DFT results

LuCo3Ag2 (No. 191); PET-OMat-S (machine-learned potential); cell volume V (6 atoms): 95.94 Å³; volume per atom: 15.99 Å³
Na4TeO5 (No. 2); r2SCANh; volume of the conventional unit cell (20 atoms): 240.4 Å³
SrLa2HfO6 (No. 146); PBEsol; unit cell volume (hexagonal axes): 467.8 Å³; number of atoms in the cell: 30
Ca2Y4NiGaGe4 (No. 11); r2SCAN; volume of the conventional unit cell (Z = 2): 555.4 Å³